Calculated properties

Compound & Symmetry & Theory & Result \\
\hline
rhombohedral ScNbCS & R3m & PET-OMAD-S (machine-learned potential) & unit cell volume (hexagonal axes) 166.4 Å³; number of atoms in the cell 12 \\
trigonal zirconium ditelluride & P-3m1 & r2SCAN+rVV10 & unit cell volume 92.61 Å³; number of atoms in the cell 3 \\